Q: What does r2SCAN+U give for trigonal NiCoPuO6 in P-31c?
A: The formation energy relative to the convex hull is 168 meV/atom and the crystal density is 7.88 g/cm³.